DFT results

At the PET-MAD-S 1.6 (machine-learned potential) level, the (11-20) surface of hexagonal Hf$_{2}$GeN in P6$_{3}$/mmc (film 6.4 angstroms in thickness) shows a specific surface energy of 1.97 J/m². At the r²SCAN+rVV10 level, the (10-11) surface of KZr3F13 in R-3m shows a specific surface energy of 0.39 J/m². At the vdW-DF-cx level, the (1 0 0) surface of tetragonal Ag$_{2}$In$_{3}$ in P4/mbm (film 3.7 angstroms in thickness) (remark: doubtful: it includes the strain energy of another functional's geometry) shows a specific surface energy of 0.83 J/m². At the WC level, the (110) surface of SrNi2In2 in C2/m (11.4 Å film) (remark: doubtful: it includes the strain energy of another functional's geometry) shows a specific surface energy of 1.21 J/m². At the PBEsol level, the (10-10) surface of TaIrB2 in P-6m2 shows a specific surface energy of 2.09 J/m². At the r²SCAN level, the (1 0 1) surface of tetragonal ZrMo$_{2}$Al$_{4}$ in I4/mmm shows a specific surface energy of 1.88 J/m². According to r²SCAN, the (-211) surface of Zr13Zn2 in P-1 has a specific surface energy of 1.69 J/m². According to PBEsol, the (201) surface of Zr2N in P42/mnm has a specific surface energy of 2.43 J/m². According to HSE06, the (1 0 1) surface of tetragonal CsHS in I4/m (film 6.0 angstroms in thickness) has a specific surface energy of 0.15 J/m². At the r²SCAN+rVV10 level, the (0 0 1) surface of tetragonal BaAu$_{2}$S$_{2}$ in I4$_{1}$/amd (top layer a half-occupied layer of BaS$_{2}$, then 2 Au) shows a specific surface energy of 0.71 J/m². According to r²SCAN, the (0 0 1) surface of monoclinic MnSiB in P2$_{1}$/m has a specific surface energy of 2.07 J/m². At the PET-OMat-S+D3(BJ) (machine-learned potential) level, the (0 0 1) surface of monoclinic YInGaN$_{3}$ in P2$_{1}$ (film 10.6 angstroms in thickness) shows a specific surface energy of 1.62 J/m².